DFT results

We ran r2SCAN with HSE06's shift on amorphous Si$_{0.95}$Na$_{0.05}$O$_{1.93}$ (remark: a learned potential made the glass) and found that its calculated Tauc bandgap E$_{g}$ is 7.664 eV and its refractive index (633 nm) is 1.488.
We ran r2SCAN with HSE06's shift on amorphous hafnium zirconium aluminum oxynitride (Zr/(Hf+Zr+Al) = 0.36, Al/(Hf+Zr+Al) = 0.18, N/(N+O) = 0.13) (remark: a learned potential made the glass) and found that its calculated Tauc bandgap E$_{g}$ is 4.159 eV and its refractive index (633 nm) is 2.165.
We ran r2SCAN with HSE06's shift on amorphous Ti$_{0.53}$Ta$_{0.3}$Nb$_{0.11}$Si$_{0.06}$O$_{2.205}$ (remark: a learned potential made the glass) and found that its calculated Tauc bandgap E$_{g}$ is 4.160 eV and its refractive index (633 nm) is 2.257.
When amorphous Si$_{0.58}$Ba$_{0.26}$Zr$_{0.16}$O$_{1.74}$ is calculated with r2SCAN with HSE06's shift (remark: a learned potential made the glass), the calculated Tauc bandgap E$_{g}$ is 5.784 eV and the refractive index (633 nm) is 1.684.
When amorphous In–Sb–Te–Se (10 at.% In, 30 at.% Sb, 10 at.% Te and 50 at.% Se) is calculated with r2SCAN with HSE06's shift (remark: a learned potential made the glass; this method failed a lab check: Tauc gap, between like materials), the calculated Tauc bandgap E$_{g}$ is 1.20 eV.
When amorphous Ge$_{0.29}$Sb$_{0.27}$Te$_{0.24}$Se$_{0.2}$ is calculated with r2SCAN with HSE06's shift (remark: a learned potential made the glass; this method failed a lab check: Tauc gap, between like materials), the calculated Tauc bandgap E$_{g}$ is 0.490 eV.
When amorphous aluminum lanthanum lutetium oxynitride (La/(Al+La+Lu) = 0.34, Lu/(Al+La+Lu) = 0.09, N/(N+O) = 0.17) is calculated with r2SCAN with HSE06's shift (remark: a learned potential made the glass), the calculated Tauc bandgap E$_{g}$ is 4.246 eV and the refractive index (633 nm) is 1.953.
When amorphous Ga$_{0.08}$Se$_{0.62}$S$_{0.3}$ is calculated with r2SCAN with HSE06's shift (remark: a learned potential made the glass; this method failed a lab check: Tauc gap, between like materials), the calculated Tauc bandgap E$_{g}$ is 1.494 eV.
We ran r2SCAN with HSE06's shift on amorphous La$_{0.65}$Si$_{0.35}$O$_{1.675}$ (remark: a learned potential made the glass) and found that its calculated Tauc bandgap E$_{g}$ is 5.814 eV and its refractive index (633 nm) is 1.884.
When amorphous Nb$_{0.58}$Zr$_{0.18}$Te$_{0.24}$O$_{2.29}$ is calculated with r2SCAN with HSE06's shift (remark: a learned potential made the glass), the calculated Tauc bandgap E$_{g}$ is 3.776 eV and the refractive index (633 nm) is 2.201.
We ran r2SCAN with HSE06's shift on amorphous Hf$_{0.67}$Al$_{0.18}$La$_{0.15}$O$_{1.835}$ (remark: a learned potential made the glass) and found that its calculated Tauc bandgap E$_{g}$ is 5.620 eV and its refractive index (633 nm) is 2.025.
When amorphous In$_{0.66}$Sn$_{0.24}$W$_{0.1}$O$_{1.77}$ is calculated with r2SCAN with HSE06's shift (remark: a learned potential made the glass), the calculated Tauc bandgap E$_{g}$ is 2.727 eV and the refractive index (633 nm) is 2.088.
When amorphous Al$_{0.57}$Y$_{0.33}$Ti$_{0.1}$O$_{1.55}$ is calculated with r2SCAN with HSE06's shift (remark: a learned potential made the glass), the calculated Tauc bandgap E$_{g}$ is 4.57 eV and the refractive index (633 nm) is 1.845.
We ran r2SCAN with HSE06's shift on amorphous aluminum hafnium oxynitride (Hf/(Al+Hf) = 0.41, N/(N+O) = 0.26) (remark: a learned potential made the glass) and found that its calculated Tauc bandgap E$_{g}$ is 4.141 eV and its refractive index (633 nm) is 2.046.
We ran r2SCAN with HSE06's shift on amorphous aluminum hafnium silicon oxynitride (Hf/(Al+Hf+Si) = 0.25, Si/(Al+Hf+Si) = 0.17, N/(N+O) = 0.19) (remark: a learned potential made the glass) and found that its calculated Tauc bandgap E$_{g}$ is 4.681 eV and its refractive index (633 nm) is 1.865.
When amorphous Hf$_{0.88}$Mg$_{0.12}$O$_{1.88}$ is calculated with r2SCAN with HSE06's shift (remark: a learned potential made the glass), the calculated Tauc bandgap E$_{g}$ is 5.504 eV and the refractive index (633 nm) is 2.062.
We ran r2SCAN with HSE06's shift on amorphous La$_{0.73}$Si$_{0.27}$O$_{1.635}$ (remark: a learned potential made the glass) and found that its calculated Tauc bandgap E$_{g}$ is 5.526 eV and its refractive index (633 nm) is 1.942.
We ran r2SCAN with HSE06's shift on amorphous Al49Si28B23 oxynitride with 25% N (remark: a learned potential made the glass) and found that its calculated Tauc bandgap E$_{g}$ is 5.434 eV and its refractive index (633 nm) is 1.706.
When amorphous Zr$_{0.76}$Al$_{0.24}$O$_{1.88}$ is calculated with r2SCAN with HSE06's shift (remark: a learned potential made the glass), the calculated Tauc bandgap E$_{g}$ is 5.134 eV and the refractive index (633 nm) is 2.103.
When amorphous hafnium aluminum oxynitride (Al/(Hf+Al) = 0.29, N/(N+O) = 0.5) is calculated with r2SCAN with HSE06's shift (remark: a learned potential made the glass), the calculated Tauc bandgap E$_{g}$ is 3.53 eV and the refractive index (633 nm) is 2.341.
We ran r2SCAN with HSE06's shift on amorphous Ge$_{0.14}$Te$_{0.76}$Se$_{0.1}$ (remark: a learned potential made the glass; this method failed a lab check: Tauc gap, between like materials) and found that its calculated Tauc bandgap E$_{g}$ is 0.702 eV.
We ran r2SCAN with HSE06's shift on amorphous Al$_{0.35}$Ti$_{0.07}$Te$_{0.58}$O$_{1.825}$ (remark: a learned potential made the glass) and found that its calculated Tauc bandgap E$_{g}$ is 3.71 eV and its refractive index (633 nm) is 2.014.
We ran r2SCAN with HSE06's shift on amorphous Si$_{0.16}$Sb$_{0.1}$Te$_{0.57}$Se$_{0.17}$ (remark: a learned potential made the glass; this method failed a lab check: Tauc gap, between like materials) and found that its calculated Tauc bandgap E$_{g}$ is 0.915 eV.
We ran r2SCAN with HSE06's shift on amorphous Si$_{0.63}$Sr$_{0.2}$Mg$_{0.17}$O$_{1.63}$ (remark: a learned potential made the glass) and found that its calculated Tauc bandgap E$_{g}$ is 5.953 eV and its refractive index (633 nm) is 1.576.
When amorphous Ta$_{0.76}$Zr$_{0.24}$O$_{2.38}$ is calculated with r2SCAN with HSE06's shift (remark: a learned potential made the glass), the calculated Tauc bandgap E$_{g}$ is 4.676 eV and the refractive index (633 nm) is 2.123.
When amorphous Hf57Al28Si15 oxide is calculated with r2SCAN with HSE06's shift (remark: a learned potential made the glass), the calculated Tauc bandgap E$_{g}$ is 5.760 eV and the refractive index (633 nm) is 1.878.
We ran r2SCAN with HSE06's shift on amorphous As31Ge9Te60 (remark: a learned potential made the glass; this method failed a lab check: Tauc gap, between like materials) and found that its calculated Tauc bandgap E$_{g}$ is 0.690 eV.
We ran r2SCAN with HSE06's shift on amorphous silicon boron oxynitride (B/(Si+B) = 0.48, N/(N+O) = 0.1) (remark: a learned potential made the glass) and found that its calculated Tauc bandgap E$_{g}$ is 6.456 eV and its refractive index (633 nm) is 1.496.
When amorphous Al47Mg21Ca20Si12 oxynitride with 15% N is calculated with r2SCAN with HSE06's shift (remark: a learned potential made the glass), the calculated Tauc bandgap E$_{g}$ is 4.419 eV and the refractive index (633 nm) is 1.727.
When amorphous Ta$_{0.78}$Bi$_{0.22}$O$_{2.28}$ is calculated with r2SCAN with HSE06's shift (remark: a learned potential made the glass), the calculated Tauc bandgap E$_{g}$ is 4.339 eV and the refractive index (633 nm) is 2.168.
We ran r2SCAN with HSE06's shift on amorphous aluminum lanthanum boron oxynitride (La/(Al+La+B) = 0.36, B/(Al+La+B) = 0.06, N/(N+O) = 0.39) (remark: a learned potential made the glass) and found that its calculated Tauc bandgap E$_{g}$ is 4.002 eV and its refractive index (633 nm) is 2.043.
When amorphous Ti60Ta35Al5 oxide is calculated with r2SCAN with HSE06's shift (remark: a learned potential made the glass), the calculated Tauc bandgap E$_{g}$ is 4.213 eV and the refractive index (633 nm) is 2.252.